First-principles data

compound & symmetry & functional & computed bandgap energy [eV] \\
\hline
PbPdO2 & Imma & HSE06 hybrid DFT & 0.95 \\
RbLuSe2 & R-3m & DFT-LDA & 1.58 \\